DFT results

CuV₅O₁₂ (C2) | r2SCAN+U | effective density of valence states at 300 K 9.8e+20 per cm³ | distance to the next valence band of its spin 0.47 eV | distance to the valence top of the other spin 0.17 eV
(NH₄)₂CrF₆ (P3̄m1) | r2SCAN+U+rVV10 | effective density of valence states at 300 K 8.9e+20 per cm³ | distance to the next valence band of its spin 0.00 eV | distance to the valence top of the other spin 1.59 eV
MgFeVO4 (P41) | r2SCAN+U | effective density of valence states at 300 K 1.9e+20 per cm³ | distance to the next valence band of its spin 0.00 eV | distance to the valence top of the other spin 1.39 eV
CaCrF₄ (I4/mcm) | r2SCAN+U | effective density of valence states at 300 K 1.8e+21 per cm³ | distance to the next valence band of its spin 0.00 eV
Rb₂Li₂RhO₄ (C2/m) | r2SCAN meta-GGA | effective density of valence states at 300 K 2.4e+20 per cm³ | distance to the next valence band of its spin 0.42 eV | distance to the valence top of the other spin 0.24 eV
Li₃MnO₄ (Pmn2₁) | r2SCAN+U | effective density of valence states at 300 K 4e+20 per cm³ | distance to the next valence band of its spin 0.00 eV | distance to the valence top of the other spin 1.24 eV
MgTi₂O₄ (P1) | r2SCAN+U | effective density of valence states at 300 K 3.4e+20 per cm³ | distance to the next valence band of its spin 0.02 eV
SrCoPuO₆ (P3̄1c) | r2SCAN+U | effective density of valence states at 300 K 1.6e+20 per cm³ | distance to the next valence band of its spin 0.00 eV | distance to the valence top of the other spin 0.02 eV
Ca₄Th₃PuN₈ (R3̄m) | r2SCAN meta-GGA | effective density of valence states at 300 K 1.4e+19 per cm³ | distance to the next valence band of its spin 0.11 eV | distance to the valence top of the other spin 0.61 eV
Li2SrNpBr8 (P-1) | r2SCAN+rVV10 | effective density of valence states at 300 K 3.5e+20 per cm³ | distance to the next valence band of its spin 0.04 eV | distance to the valence top of the other spin 0.28 eV
CaSn₂F₁₁ (Ibam) | r2SCAN meta-GGA | effective density of valence states at 300 K 2.5e+20 per cm³ | distance to the next valence band of its spin 0.03 eV | distance to the valence top of the other spin 0.00 eV
Cs₃CuCl₅ (Ibam) | r2SCAN+rVV10 | effective density of valence states at 300 K 1.8e+20 per cm³ | distance to the next valence band of its spin 0.00 eV | distance to the valence top of the other spin 0.15 eV
Pb2US4 (Pbam) | r2SCAN+rVV10 | effective density of valence states at 300 K 4.2e+20 per cm³ | distance to the next valence band of its spin 0.00 eV | distance to the valence top of the other spin 0.83 eV
Nd6PuO12 (R-3) | r2SCAN meta-GGA | effective density of valence states at 300 K 7.4e+20 per cm³ | distance to the next valence band of its spin 0.52 eV | distance to the valence top of the other spin 0.61 eV
Cu₂FeBr₄ (I4̄2m) | r2SCAN+U+rVV10 | effective density of valence states at 300 K 2.9e+20 per cm³ | distance to the next valence band of its spin 0.00 eV | distance to the valence top of the other spin 0.08 eV
MgSc2VO6 (P1) | r2SCAN+U | effective density of valence states at 300 K 5.9e+20 per cm³ | distance to the next valence band of its spin 1.53 eV | distance to the valence top of the other spin 1.59 eV
BaSr₂CuF₈ (P1̄) | r2SCAN meta-GGA | effective density of valence states at 300 K 8.1e+20 per cm³ | distance to the next valence band of its spin 0.24 eV | distance to the valence top of the other spin 0.11 eV
Fr2TlMo3F12 (R-3m) | r2SCAN+U | effective density of valence states at 300 K 2.5e+20 per cm³ | distance to the next valence band of its spin 0.21 eV | distance to the valence top of the other spin 0.31 eV
RaMnF₆ (R3̄m) | r2SCAN+U | effective density of valence states at 300 K 4.5e+20 per cm³ | distance to the next valence band of its spin 0.12 eV | distance to the valence top of the other spin 0.10 eV